Simulation summary

With r2SCAN + SOC, we obtain for TiBa₄N₄ (P-1, no. 2) a valence-band spin splitting of 0.00 meV, a k-linear spin-splitting coefficient of the valence band of 0.00 eV Å, a spin-orbit-induced spin splitting in the conduction band of 0.00 meV and a linear spin-splitting coefficient of the conduction band of 0.00 eV Å.
With DFT (r2SCAN), we obtain for In₃Pt₂TiY₂ (Amm2, no. 38) (remark: metallic, and in good metals electrons carry most of the heat) a bulk-to-shear modulus ratio of 2.29, a longitudinal elastic wave velocity (vl) of 4.08 km/s, a transverse wave speed cT of 2.15 km/s, a Debye sound velocity vD of 2.40 km/s, a θD of 257 K and a minimum lattice thermal conductivity of 0.60 W/(m·K).
Calculations on MgAg (110) grown on CsAgO (110) with r2SCAN+rVV10 (remark: this method failed a lab check: work of separation) yield an interfacial work of separation of 0.659 J m-2.
Calculations on Co–Ti–B glass (75 at.% Co, 5 at.% Ti and 20 at.% B) with DFT (r2SCAN) (remark: a learned potential made the glass) yield a volumetric mass density of 8.12 g/cm³.
Calculations on the B_Si–V_O center in sinoite (Si₂N₂O) with hybrid DFT (HSE06) yield a binding energy of the complex ((B_Si–V_O) (q = +1) formed from B_Si (q = -1) + V_O (q = +2), energy cost of separating the pair) of 4.21 eV, a binding energy of the complex ((B_Si–V_O) (q = 0) formed from B_Si (q = 0) + V_O (q = 0), energy cost of separating the pair) of 2.96 eV and a binding energy of the complex ((B_Si–V_O) (q = -1) formed from B_Si (q = -1) + V_O (q = 0), energy cost of separating the pair) of 0.14 eV.
Calculations on a neutral Zn vacancy (site 1 of 3) in Mg3CdZn3O7 (Cm) (28-atom cell) with DFT (r2SCAN) yield a M_tot per cell of 2 Bohr magnetons and a maximum site-projected spin moment of 0.454 Bohr magnetons.
With hybrid DFT (HSE06), we obtain for the inner-shell 1s electrons of O atoms in SnZr₃O₈ (P-43m, no. 215) a core-level-to-VBM binding energy difference of 526.32 eV.
Calculations on AgCuTi (P6₃/mmc, no. 194) with DFT (PBEsol) yield a density of states within about 0.4 eV of the Fermi energy of 0.739 states/eV per atom, a shear modulus (VRH average) of 52.67 GPa, a Young's modulus (Voigt–Reuss–Hill average) of 140.6 GPa, a highest Γ-point phonon frequency of the simulation cell of 230.7 cm^-1, an energy relative to the composition-weighted average of TiCu₂ and TiAg₂ in their P6/mmm forms of 24.65 meV/atom and a ν (Hill average) of 0.335.
Calculations on a V_Cd center in wurtz-stannite GaCd₂AgS₄ with r2SCAN with HSE06 band edges (remark: further charges may be stable) yield a charge-state transition level (2-/1-) referenced to the VBM of 1.04 eV and a charge-state transition level (2-/1-) under the CBM of 1.18 eV.
With hybrid DFT (HSE06), we obtain for NaBaInS3 (Cmcm) a calculated direct gap Eg^dir of 2.67 eV and a calculated band gap including spin-orbit coupling of 2.57 eV.
With DFT (r2SCAN), we obtain for Sn₃Pd₄YSr₂ (P-4m2, no. 115) (remark: metallic, and in good metals electrons carry most of the heat) a longitudinal elastic wave velocity (vl) of 3.75 km/s, a transverse wave speed cT of 1.61 km/s, a Debye sound velocity vD of 1.82 km/s, a θD of 187 K and a minimum lattice thermal conductivity of 0.47 W/(m·K).
Calculations on a V_O center in TaY₃O₇ (Cmcm, no. 63) (Wyckoff position 16h (0.2, 0.38, 0.53)) with r2SCAN with HSE06 band edges (remark: The perfect crystal gains by a distortion that a defect or a carrier set off in another calculation, so it is probably unstable at 0 K, and these numbers are for the undistorted form) yield a ZPL energy for hole capture by the 0 charge state of 3.81 eV, a Franck-Condon shift dFC for capture of a hole by a center of charge 0 of 1.16 eV, a mean phonon energy ħω for hole capture at q = 0 of 53 meV, a lower bound on the HR factor for hole capture at charge 0 of 21.7, a classical barrier for nonradiative hole capture in charge state 0 of 1.52 eV and a PL peak position for radiative hole capture by the 0 charge state of 2.66 eV.
With r2SCAN0, we obtain for Al₂In₄P₃As₃ (P3m1, no. 156) (lattice fixed to that of In₄Ga₂P₃As₃) a calculated band gap of 2.29 eV.
Calculations on orthorhombic InAgS₂ with r2SCAN + SOC (remark: The undoped crystal's own electrons and holes change the coefficient by 10 μV/K or more up to 10¹⁸ per cm³ at 900 K, and the second set's often at heavier doping and lower temperature too. Those values hang on the gap, and on giving electrons and holes the same relaxation time. r2SCAN usually makes a gap too narrow. HSE06 gives these bands a gap of 1.61 eV) yield a thermoelectric power of the undoped crystal at 600 K with density-of-states scattering of -783 μV K⁻¹ and a thermoelectric power of the undoped crystal at 900 K with density-of-states scattering of -507 μV K⁻¹.
With DFT (r2SCAN), we obtain for PdLi₂P₂O₇ (Imma, no. 74) an energy above hull (E_hull) of 7 meV/atom, a cohesion energy of 4.97 eV atom⁻¹ and a crystal density of 3.27 g/cm³.
Calculations on the MnF₅(110) surface (Pnma, no. 62) (terminated by 2 F over 3 F) with r2SCAN+rVV10 (remark: The electron affinity lies outside the usual range, so it may be wrong) yield a surface energy per unit area of 0.30 J m-2.
Calculations on MnP-type ZrTe (T = 600 K) with DFT (r2SCAN) (remark: metallic, and in good metals electrons carry most of the heat; by r2SCAN, their part is 9.1 W/(m K) at 300 K; the lattice part leaves out scattering by electrons, so may be too high) yield an intragrain lattice thermal conductivity along a for a grain size of 100 nm of 3.4 W/(m·K), a b-axis lattice thermal conductivity of a single 100 nm grain of 2.6 W/(m·K) and a lattice thermal conductivity along the c axis within a single 100 nm grain of 2.2 W/(m·K).
Calculations on Sr₂P (Cmce, no. 64) with r2SCAN+rVV10 yield a Bader partial charge averaged over Sr sites of 1.07 e and a Bader partial charge averaged over P sites of -2.15 e.
Calculations on CaNa₅H₇ (Cmcm, no. 63) with DFT (r2SCAN) yield an electron occupation of the 1s subshell per hydrogen atom of 1.6 and a H 1s-band center vs. VBM (occupied states) of -0.90 eV.
Calculations on lambda-NdBO₃ with DFT (r2SCAN) yield a Froehlich coupling parameter of the electron polaron of 4.57, a conduction-band polaron binding energy of 279 meV, a Frohlich coupling strength for holes of 4.26, a hole polaron binding energy of 252 meV and an effective longitudinal optical phonon frequency of 57 meV.
Calculations on Re₂Eu₅O₁₂ (C2/m, no. 12) with DFT (r2SCAN) yield a worst-axis ρ0λ of 248 ×10⁻¹⁶ Ω m² and a spin polarisation of the current of 100 %.
With DFT (r2SCAN), we obtain for Ga₇Ni₂Sc₃ (Cmmm, no. 65) a Ni–Ga nearest-neighbor distance of 2.28 Å and a Sc–Ga nearest-neighbor distance of 2.82 Å.
Calculations on Zn (0001) grown on YF₃ (010) with r2SCAN+rVV10 (remark: this method failed a lab check: work of separation) yield an interfacial work of separation of 0.31 J m-2.
Calculations on Pd₂Ni₅Fe (I4/mmm, no. 139) with DFT (r2SCAN) yield an elastic shear modulus of 88.0 GPa, an elastic modulus of 231 GPa, a lateral contraction ratio ν of 0.31, a crystal density of 9.83 g/cm³, a bulk modulus of elasticity of 203 GPa and a universal anisotropic index of 0.87.
With DFT (r2SCAN), we obtain for the Zr_Hf–Oᵢ center in ferroelectric orthorhombic HfO₂ a metastable charge-state transition level (0/1+) referenced to the VBM of 0.13 eV, a metastable acceptor ionization energy (1-/0) of 1.88 eV and a metastable charge-state transition level (2-/1-) referenced to the VBM of 1.12 eV.
With DFT (r2SCAN), we obtain for BiGa₃Pt₄Ba₂ (P-4m2, no. 115) a Pt–Ga nearest-neighbor distance of 2.56 Å, a Pt–Bi nearest-neighbor distance of 2.75 Å and a Ba–Pt nearest-neighbor distance of 3.39 Å.
With HSEsol+SOC, we obtain for TiZrHfTe₃S₃ (P1, no. 1) (remark: doubtful: it includes the strain energy of another functional's geometry) an energy relative to the composition-weighted average of HfZrTiS₆ and HfZrTiTe₆ in their P312 forms of 12.30 meV/atom.
Calculations on I4mm BaSrTi2O6(100) [perovskite (110)] on R-3 CaSnO3(10-14) with r2SCAN+rVV10 with HSE06 band edges yield a valence band offset of the film with respect to the substrate of 0.42 eV and a conduction band offset of the film with respect to the substrate of -1.07 eV.
With DFT (PBEsol), we obtain for Pd₆TiLi (Fm-3m, no. 225) a ρph(300 K) along the most conductive axis of 19.31 μΩ·cm, an electrical resistivity anisotropy ratio (max/min) of 1.00, an electron-phonon resistivity at 77 K in the Ziman approximation of 3.38 μΩ·cm, a phonon-limited (1/ρ)(dρ/dT) at T = 300 K of 0.355 % per K, an electron mean free time in the Drude model at 300 K of 11.1 fs and a Drude plasma frequency ωp from PBEsol of 4.77 eV.
With DFT (r2SCAN), we obtain for Sn₄InIr₃Ba₂ (P-4m2, no. 115) a D(EF) with spin-orbit interaction of 0.67 per eV per atom.
With DFT (r2SCAN), we obtain for Tl₂LaLi (Fm-3m, no. 225) a La 5d projected DOS at the Fermi level (states/eV per La atom) of 0.42, a La 4f projected DOS at the Fermi level (states/eV per La atom) of 0.17, a Tl 6s projected DOS at the Fermi level (states/eV per Tl atom) of 0.064 and a Tl 6p projected DOS at the Fermi level (states/eV per Tl atom) of 0.35.
Calculations on Cd5(PO4)3Cl (P63/m) with hybrid DFT (HSE06) yield a calculated direct gap Eg^dir of 3.96 eV and a calculated band gap including spin-orbit coupling of 3.96 eV.